{"formula": "(110)-oriented Tb2Ni2In surface", "sg": "Cmmm", "case": "outermost layer a half-occupied layer of In, subsurface Ni", "xc": "r²SCAN", "E_surf [J/m2]": 1.55}
{"formula": "BaPd2PbAs", "sg": "P4/nmm", "case": "(100) surface", "xc": "r²SCAN", "E_surf [J/m2]": 0.66}
{"formula": "Ca3Ir", "sg": "Pnma", "case": "(011) surface", "xc": "r²SCAN", "E_surf [J/m2]": 0.66}
{"formula": "Ba2PbGe2O7", "sg": "P-1", "case": "(010) surface", "xc": "r²SCAN+rVV10", "remark": "perhaps lowered by a distortion", "E_surf [J/m2]": 0.48}
{"formula": "ZrTiAs", "sg": "I4/mmm", "case": "(110) surface", "xc": "r²SCAN", "E_surf [J/m2]": 1.84}
{"formula": "(100)-oriented MgZr2O5 surface", "sg": "Cmcm", "xc": "r²SCAN", "E_surf [J/m2]": 1.04}
{"formula": "(100)-oriented Sr2ZnGe2O7 surface", "sg": "P-42_1m", "case": "outermost layer O, subsurface Sr", "xc": "r²SCAN", "E_surf [J/m2]": 1.14}
{"formula": "(110)-oriented Mg5AgSn4 surface", "sg": "P4/mmm", "case": "7.0 Å film", "xc": "GGA-PBEsol", "E_surf [J/m2]": 0.63}
{"formula": "(111)-oriented Gd4As3 surface", "sg": "I-43d", "xc": "r²SCAN+rVV10", "E_surf [J/m2]": 1.30}
{"formula": "(110)-oriented W5Cr surface", "sg": "C2/m", "case": "8.9 Å film", "xc": "LDA", "remark": "doubtful: it includes the strain energy of another functional's geometry", "E_surf [J/m2]": 4.09}
{"formula": "(101)-oriented GdRhSi surface", "sg": "Pnma", "case": "outermost layer Gd2Si, subsurface Rh", "xc": "r²SCAN", "E_surf [J/m2]": 1.13}
{"formula": "(213)-oriented BeSnP2 surface", "sg": "I-42d", "xc": "r²SCAN+rVV10", "remark": "may be polar", "E_surf [J/m2]": 1.24}
{"formula": "(11-20)-oriented LuScO3 surface", "sg": "P6_3/mmc", "case": "5.3 Å film", "xc": "HSE", "E_surf [J/m2]": 1.48}
{"formula": "(01-12)-oriented LaNi3Al9 surface", "sg": "R32", "case": "outermost layer a half-occupied layer of Al, subsurface Al", "xc": "r²SCAN", "E_surf [J/m2]": 1.67}
{"formula": "(100)-oriented V4Fe4Ir5 surface", "sg": "I4/m", "case": "4.7 Å film", "xc": "SevenNet-l3i5 (machine-learned potential)", "E_surf [J/m2]": 2.51}
{"formula": "(101)-oriented Ti2SnO6 surface", "sg": "C2/m", "xc": "r²SCAN", "E_surf [J/m2]": 0.92}
{"formula": "(10-11)-oriented Ba6Ga5N surface", "sg": "R-3c", "case": "outermost layer a half-occupied layer of N, subsurface Ga", "xc": "r²SCAN", "E_surf [J/m2]": 0.58}
{"formula": "PbZr3O7", "sg": "P21/m", "case": "(001) surface, ending in O over O and Zr", "xc": "r²SCAN", "E_surf [J/m2]": 0.98}
{"formula": "(10-11)-oriented ordered ScSe0.75S0.25 surface", "sg": "P-3m1", "xc": "r²SCAN", "E_surf [J/m2]": 0.94}
{"formula": "(001)-oriented YCo2B2 surface", "sg": "I4/mmm", "case": "outermost layer a half-occupied layer of Y, subsurface B", "xc": "r²SCAN", "E_surf [J/m2]": 2.11}
{"formula": "(011)-oriented LaNbO4 surface", "sg": "P2_1/c", "xc": "r²SCAN", "E_surf [J/m2]": 0.93}
{"formula": "LiZnP", "sg": "F-43m", "case": "(111) surface", "xc": "r²SCAN", "remark": "may be polar", "E_surf [J/m2]": 0.72}
{"formula": "(110)-oriented V3Mn2Co surface", "sg": "P4/mmm", "case": "8.1 Å film", "xc": "optPBE-vdW", "remark": "doubtful: it includes the strain energy of another functional's geometry", "E_surf [J/m2]": 2.73}
{"formula": "(100)-oriented Ni3Si surface", "sg": "I4/mmm", "case": "8.7 Å film", "xc": "GGA-PBEsol", "E_surf [J/m2]": 2.50}
{"formula": "(010)-oriented FeCoSi surface", "sg": "Pnma", "case": "3.7 Å film", "xc": "HISS", "remark": "doubtful: it includes the strain energy of another functional's geometry", "E_surf [J/m2]": 1.00}
{"formula": "(111)-oriented Zr2TcTl surface", "sg": "Fm-3m", "xc": "r²SCAN", "E_surf [J/m2]": 1.30}
{"formula": "(011)-oriented Ti3BO surface", "sg": "Pmn2_1", "xc": "r²SCAN", "E_surf [J/m2]": 2.47}
{"formula": "(110)-oriented Pd2P surface", "sg": "Fm-3m", "case": "10.0 Å film", "xc": "vdW-DF3-opt2", "remark": "doubtful: it includes the strain energy of another functional's geometry", "E_surf [J/m2]": 1.08}
{"formula": "(010)-oriented CdSnGe2O6 surface", "sg": "C2/c", "case": "10.0 Å film", "xc": "SevenNet-l3i5 (machine-learned potential)", "E_surf [J/m2]": 0.30}
{"formula": "NiSnO3", "sg": "R3c", "case": "(10-17) surface", "xc": "r²SCAN+U", "remark": "may be polar", "E_surf [J/m2]": 1.96}
{"formula": "(0001)-oriented BiGeAsO6 surface", "sg": "P312", "xc": "r²SCAN", "E_surf [J/m2]": 0.83}
{"formula": "(101)-oriented Nb4CrSi3 surface", "sg": "I4/mcm", "case": "outermost layer Nb, subsurface Si", "xc": "r²SCAN", "E_surf [J/m2]": 2.33}